First-principles data

Within r2SCAN+rVV10, MgO(100) [Fm-3m] with a BaF2(110) [Fm-3m] overlayer is found to have a work of separation per unit area of 0.564 J m-2, a shortest interfacial contact distance of 2.29 angstrom and an interface dipole potential step ΔV of -1.75 eV.

La(0001) [P63/mmc] with a Ni3P(110) [I-4] overlayer was studied in r2SCAN+rVV10, where its work of separation per unit area equals 2.96 J m-2, its shortest interfacial contact distance equals 2.49 angstrom and its work function difference (Ni3P minus La) equals 1.53 eV.